First-principles data

According to r2SCAN, ordered Sr0.5Ca0.5IrN in P-4m2, #115 has a resistivity–mean free path product along the worst axis of 171 ×10⁻¹⁶ Ω m².
According to r2SCAN, Y5Ag4Ga in P4/mmm, #123 has a resistivity–mean free path product along the worst axis of 25.8 ×10⁻¹⁶ Ω m².